[r²SCAN+U] potassium lithium nickel chloride (K₂LiNiCl₆) (R-3m, No. 166): energy above the convex hull = 65 meV atom⁻¹, DOS at the Fermi level = 0.26 per eV per atom, bare electronic specific heat coefficient γ = 6.0 mJ/(mol K²), ρ_calc = 2.53 g/cm³
[PBEsol+DMFT] Zr₂VS₄Te₂ (Cm, No. 8), applied [010]–[001] shear of +3%: γel = 39.258 mJ/(mol K²)
[DFT (r2SCAN)] NiPt₈Cu₂ intermetallic (C2/m, No. 12): energy above the convex hull = 38 meV atom⁻¹, cohesion energy = 5.36 eV atom⁻¹, DOS at the Fermi level = 0.97 per eV per atom, bare electronic specific heat coefficient γ = 25.2 mJ/(mol K²), ρ_calc = 18.37 g/cm³, SOC-corrected formation energy = -0.090 eV atom⁻¹
[DFT (r2SCAN)] CN (Pnnm, No. 58): vibrational contribution to the entropy at 50 K = 0.0 J/(mol K), vibrational contribution to the entropy at 100 K = 0.4 J/(mol K), vibrational contribution to the entropy at 200 K = 3.0 J/(mol K), vibrational contribution to the entropy at 298 K = 7.6 J/(mol K), vibrational contribution to the entropy at 600 K = 25.2 J/(mol K), vibrational contribution to the entropy at 1000 K = 45.2 J/(mol K)
[DFT (r2SCAN)] Ti₃Ir₂Zn intermetallic (P4/mmm, No. 123): energy above the convex hull = 72 meV atom⁻¹, cohesion energy = 5.64 eV atom⁻¹, DOS at the Fermi level = 0.88 per eV per atom, bare electronic specific heat coefficient γ = 12.42 mJ/(mol K²), ρ_calc = 10.95 g/cm³, SOC-corrected formation energy = -0.670 eV atom⁻¹
[r²SCAN+rVV10] C6H4CuN5 (P-1): vibrational contribution to the entropy at 50 K = 18 J/(mol K), vibrational contribution to the entropy at 100 K = 51 J/(mol K), vibrational contribution to the entropy at 200 K = 117 J/(mol K), vibrational contribution to the entropy at 298 K = 171 J/(mol K), vibrational contribution to the entropy at 600 K = 322 J/(mol K), vibrational contribution to the entropy at 1000 K = 474 J/(mol K)
[PBEsol+DMFT] Ag₂CdVS₂Te₂ (Fmm2, No. 42): γel = 35.640 mJ/(mol K²)
[DFT (r2SCAN)] LaGaOS2 (Pca21): heat capacity Cv at 50 K = 27.0 J/(mol K), heat capacity Cv at 100 K = 61.0 J/(mol K), heat capacity Cv at 200 K = 96.5 J/(mol K), heat capacity Cv at 298 K = 110.0 J/(mol K), heat capacity Cv at 600 K = 120.5 J/(mol K), heat capacity Cv at 1000 K = 123.0 J/(mol K)
[PBEsol+DMFT] Zr3MoAu2 (P4/mmm), on the lattice of Zr3MoRh2: γel = 11.514 mJ/(mol K²)
[r²SCAN+rVV10] Sn₄AsTe₂S (P2/m, No. 10): energy above the convex hull = 59 meV atom⁻¹, cohesion energy = 3.36 eV atom⁻¹, DOS at the Fermi level = 0.33 per eV per atom, bare electronic specific heat coefficient γ = 6.32 mJ/(mol K²), ρ_calc = 6.36 g/cm³, SOC-corrected formation energy = -0.226 eV atom⁻¹
[harmonic phonons (r²SCAN+U, with PBEsol+U's Born charges)] Li11NiV3O10F5 (C2): ω_upper/ω_lower of the lowest-lying phonon gap (r2SCAN+U, 1 if none) = 1, zero-point vibrational energy (ZPVE) calculated with r2SCAN+U = 67.8 meV atom⁻¹, phonon entropy at 298 K calculated with r²SCAN+U = 486 J/(mol K), vibrational heat capacity Cv at 298 K from r2SCAN+U harmonic phonons = 573 J/(mol K), CV/V (r2SCAN+U, harmonic, T = 298 K) = 3.76 MJ/(m³·K)
[PBEsol+DMFT] Cd₄Cu₂S₅O (C2/m, No. 12), 7.5 GPa: γel = 2.52 mJ/(mol K²)